AuAgTe [Cmcm] by PBEsol → unit cell volume (12 atoms) 294.6 Å³